Simulation summary

hybrid DFT (HSE06) run on diamond cubic elemental tin, (311) face, 9.9 Å film, hydrogen-capped (remark: doubtful: it includes the strain energy of another functional's geometry) finished: surface formation energy with respect to the bulk and H2 molecules = 0.555 J m⁻²